Computed values

1. trigonal Cs2HfF6 [P-3m1, trigonal]: B3LYP unit cell volume 190.5 Å³, number of formula units Z 1, volume per atom 21.17 Å³